* chalcopyrite ZnSiAs2 (110): r2SCAN+rVV10 surface energy σ 0.91 J m-2